With PET-OMat-S (machine-learned potential), we obtain for NbWMo₂Si₈ (space group Pmmm) a unit cell volume of 166.8 Å³ and a number of formula units Z of 1.
Calculations on Zn3Se2Te (space group Imm2) with Stillinger-Weber (force field) yield a unit cell volume (12 atoms) of 296.9 Å³.
Calculations on ReTe₂ (rhenium ditelluride) (space group P6₃/mmc) with r2SCAN+rVV10 yield a unit cell volume of 158.6 Å³ and a number of formula units Z of 2.
Calculations on AgInTeSe (space group I2₁2₁2₁) with HSEsol yield a unit cell volume (Z = 4) of 478.2 Å³.
Calculations on wurtzite germanium carbide (space group P6₃mc) with GFN1-xTB (tight binding) yield a unit cell volume (Z = 2) of 49.71 Å³.
With optB86b-vdW, we obtain for Ti₄As₃ (space group I4̄3d) a unit cell volume of 445.2 Å³ and a number of formula units Z of 4.
With r2SCAN, we obtain for TmScO3 (space group Pnma) a unit cell volume (Z = 4) of 238.2 Å³.
Calculations on Pd₂PtSn (space group P4/mmm) with HSE12s yield a unit cell volume of 63.75 Å³ and a number of formula units Z of 1.